| compound | symmetry | theory | volume of the conventional unit cell (18 atoms) [Å³] | volume per atom [Å³] |
|---|---|---|---|---|
| Cs2WCl4I2 | No. 139 | r2SCAN+SOC | 633.2 | 35.18 |